According to DFT (LDA), Cu2Cr3TaS8 [R-3m] (remark: not the ground state) has a total magnetic moment of 8.63 μB/formula unit. According to DFT (r2SCAN), MgMn₂O₃ [C2/m] (remark: another spin order may be lower) has a net moment of 10.00 μB/formula unit. At the HSEsol level, Hg₂WO₄ [C2/c] shows a magnetic moment per formula unit of 0.00 μB. According to DFT (r2SCAN), ZrVSb [P-3m1] has a magnetic moment per formula unit of 0.00 μB. According to r2SCAN+rVV10, CsRh₄Pd₄Zn₂As₄ [P4/mmm] has a total spin moment per formula unit of 0.00 μB. At the r2SCAN+rVV10 level, SrCaTeSe [Pnma] shows a magnetic moment per formula unit of 0.00 μB. According to DFT (r2SCAN), Cu₅AuSn₂ [Pmm2] has a magnetic moment of 0.00 μB per formula unit. At the DFT (r2SCAN) level, SrCrO₂ [I4̄2d] shows a total magnetic moment of 0.00 μB per formula unit. According to r2SCAN+rVV10, Hg3Cd8MoAsTe8Se3 [P1] has a magnetic moment of 0.00 μB per formula unit. According to DFT-PBE, HfVO₄ [P4̄m2] (remark: another spin order may be lower) has a net moment per formula unit of 1.00 μB. According to hybrid DFT (HSE06), RbNaLiNiO₂ [I4̄m2] (remark: another spin order may be lower) has a total magnetic moment of 1.00 μB per formula unit. At the DFT (r2SCAN) level, FeCo₂Mn [C2/m] (remark: another spin order may be lower) shows a total spin moment of 9.82 μB per formula unit. At the PW91 level, rutile VO₂ shows a total magnetic moment per formula unit of 1.00 Bohr magnetons. At the DFT (r2SCAN) level, Dy3Au3Sb4 [I-43d] (remark: 4f moments left out) shows a total magnetic moment of 0.00 μB per formula unit. According to DFT (r2SCAN), AgMgInSe3 [C222] has a total spin moment of 0.00 μB per formula unit. According to DFT (r2SCAN), Co₃₁Pt₉Cu₆Ge₂ [Cm] (remark: the magnetic order is undecided) has a net magnetic moment of 60.21 μB/formula unit. According to r2SCAN+U, Mn₂CrSbO₆ [R3] has a total magnetic moment of 0.00 μB per formula unit. At the DFT (LDA) level, Fe2CoPd [R3m] (remark: another spin order may be lower) shows a magnetic moment of 7.30 μB per formula unit. According to DFT (r2SCAN), TaSe4 [P4/mcc] has a total spin moment of 0.00 μB/formula unit. At the r2SCAN+U level, Li₅Mn₅O₁₂ [C2/m] shows a total magnetic moment per formula unit of 0.00 μB. At the DFT-PBE level, Ta₃Co₂B₅ [C2/m] shows a net magnetic moment of 0.00 μB/formula unit. At the r2SCAN+rVV10 level, KBr3 [Pbca] shows a total spin moment of 0.00 μB per formula unit. According to DFT (r2SCAN), Mn₃Pd₂Au₃ [P6̄2m] has a total spin moment of 0.00 μB/formula unit. According to hybrid DFT (HSE06), CoRhCl₆ [R3̄] (remark: another spin order may be lower) has a net moment of 4.0 μB/formula unit.